| Compound | Space group | Method | Result |
|---|---|---|---|
| titanium tantalum nitride TiTaN | P3m1 | DFT-PBEsol | unit cell volume (Z = 1) 37.77 Å³ |
| MgHg2Cd8RuS12 | P1 | r2SCAN+rVV10 | unit cell volume 590.9 Å³; number of formula units Z 1; volume per atom 24.62 Å³ |